compound, space group, theory, result
calcite-type CdCO3, -, PET-MAD-S 1.6 (machine-learned potential), unit cell volume (hexagonal axes) 344.7 Å³; number of formula units Z 6
CsLiS, No. 129, DFT (PBEsol), unit-cell volume (Z = 2) 150.4 Å³; volume per atom 25.06 Å³